Computed values

| crystal | space group | method | remark | top zone-centre optical mode [cm-1] |
|---|---|---|---|---|
| CsO3Cl | R3m | DFT (PBEsol) | without LO-TO splitting | 898 |